| Crystal | Symmetry | Method | Remark | Result |
|---|---|---|---|---|
| HoSCl | Pmmn, No. 59 | SOGGA | another spin order may be lower | total spin moment 4.00 μB per formula unit |
| Ir12CoNi2 | I4/m, No. 87 | PBEsol | another spin order may be lower | magnetic moment per formula unit 2.00 μB |
| V(OH)2 | C2/m, No. 12 | r²SCAN+rVV10 | - | magnetic moment per formula unit 0.00 μB |
| FeCoAl2 | P4/mmm, No. 123 | r²SCAN | doubtful | total magnetic moment 0.70 μB per formula unit |
| Sn4As | R-3m, No. 166 | r²SCAN | - | net moment 0.00 μB/formula unit |
| NdFeO3 | Pnma | r²SCAN | 4f moments left out | total magnetic moment per formula unit 0.00 μ_B |
| MnV2O6 | I4/mmm, No. 139 | r²SCAN | - | net moment per formula unit 0.00 μB |
| Ac2MgHfO6 | P21/c, No. 14 | HSE06 | - | total spin moment 0.00 μB/formula unit |
| Ba2Mg14Pt8Cu21 | R3m, No. 160 | r²SCAN | - | total magnetic moment 0.00 μB/formula unit |
| Ba2CaWH6 | Fm-3m, No. 225 | r²SCAN | - | net magnetic moment 0.00 μB/formula unit |
| Eu3InO | Pm-3m, No. 221 | r²SCAN | the magnetic order is undecided | magnetic moment 0.00 μB per formula unit |
| Be15GaSn16P32 | P-4 | r²SCAN | - | magnetic moment 0.00 μB per formula unit |
| NiPtCuIn | Pmmm, No. 47 | r²SCAN | - | magnetic moment per formula unit 0.00 μB |
| KNiSbBr2Cl4 | C2 | PBEsol+SOC | another spin order may be lower | magnetic moment 2.00 μB per formula unit |
| MnFe3Ni2Ge2 | Fmmm, No. 69 | LDA | another spin order may be lower | magnetic moment 8.84 μB per formula unit |
| ScMgAg | P-62m, No. 189 | r²SCAN | - | magnetic moment 0.00 μB per formula unit |